Calculations on In4Ge2TeS [I-4] with HSE yield a unit cell volume of 484.6 Å³ and a number of formula units Z of 2.
Calculations on orthorhombic SnCu [Cmcm, orthorhombic] with PET-OMat-S (machine-learned potential) yield a unit cell volume (Z = 4) of 151.2 Å³ and a volume per atom of 18.90 Å³.
With r²SCAN, we obtain for rhombohedral Ag2Zn3Ga3 [R32, rhombohedral] a unit cell volume (hexagonal axes, 24 atoms) of 385.7 Å³ and a volume per atom of 16.07 Å³.
With MACE-MPA-0 (machine-learned potential), we obtain for ErPSe4 [I41/amd] (remark: doubtful: it relaxed to a cell whose proportions differ from the given one's by over 8%) a unit cell volume of 720.6 Å³ and a number of formula units Z of 4.
With GGA-PBEsol, we obtain for Ca2Ir2Ga [Immm] a unit cell volume of 200.3 Å³, a number of formula units Z of 2 and a volume per atom of 20.03 Å³.
With GGA-PBEsol, we obtain for hexagonal La5ZnPb3 [P6_3/mcm, hexagonal] a unit cell volume (Z = 2) of 552.4 Å³ and a volume per atom of 30.69 Å³.
With r2SCAN+D4, we obtain for cubic Hg3F2 [Pa-3, cubic] a unit cell volume of 450.4 Å³, a number of atoms in the cell of 20 and a volume per atom of 22.52 Å³.
Calculations on monoclinic Na4Zr3S14 [C2/c, monoclinic] with r2SCAN+rVV10 yield a unit cell volume of 1974 Å³, a number of atoms in the cell of 84 and a volume per atom of 23.50 Å³.
Calculations on B-tantalum pentoxide with HSE yield a unit cell volume of 336.5 Å³ and a number of formula units Z of 4.
With SevenNet-0 (machine-learned potential), we obtain for hexagonal Mn3Cu4Ge2 [P-62m, hexagonal] a unit cell volume (9 atoms) of 115.4 Å³.
Calculations on tetragonal LaScTa2O8 [I-4, tetragonal] with r²SCAN yield a unit cell volume of 300.2 Å³ and a number of formula units Z of 2.
Calculations on cubic RuAgGaAl [F-43m, cubic] with HSE03 yield a unit cell volume (16 atoms) of 233.1 Å³.